r2SCAN run on HfAu2 [I4/mmm] finished: Im ε_inter at ħω = 3 eV = 15, Im ε_inter at ħω = 5 eV = 11
r2SCAN run on CuNiHf [#63] finished: absolute value of the nuclear quadrupole coupling constant of nickel = 8.67 MHz, highest-frequency Ni NQR line = 4.68 MHz, Vzz(Cu) = 5.76 ×10²¹ V/m², Cu quadrupolar asymmetry parameter ηQ = 0.19, absolute value of the nuclear quadrupole coupling constant of copper = 30.7 MHz, highest-frequency Cu NQR line = 15.4 MHz